{"formula": "intermetallic Zr6Ni7Ga16", "sg": "No. 225", "case": "He in an interstitial position", "xc": "r2SCAN", "remark": "in a cell of 29 atoms", "He–host binding energy for a single guest atom [eV]": -1.21, "ΔV on adding one He atom [Å3]": 6.4}